1. beta-La: isotropic Eliashberg theory in PBEsol (remark: relaxed again to a volume 9% smaller than its try's) superconducting transition temperature from isotropic Eliashberg theory 14.2 K [measured: superconducting temperature 6.3 K (fcc (β))]
2. monoclinic ordered Sr1.25Ca0.75MnFeO6 (space group Cm, monoclinic): HSE06 calculated single-spin-channel band gap 2.17 eV